First-principles data

crystal & symmetry & theory & result \\
\hline
Ba$_3$Pa$_2$O$_5$N$_2$ & I4/mmm & r2SCAN & non-SOC r2SCAN band gap 2.44 eV \\
La$_2$ZnO$_2$ & I4/mmm & phonons alone in r2SCAN, at 300 K & electronic mean free path ℓ at T = 300 K from r²SCAN, with any spin–orbit coupling correction included 4.4 nm; ρ$_{ph}$(300 K) 65.16 uOhm cm \\
BaBeH$_4$ & P4$_2$/nmc & HSE06 & calculated VBM–CBM gap 4.11 eV \\
tetragonal spinel LiZnNbO$_4$ & - & PBE0 & calculated VBM–CBM gap 5.40 eV \\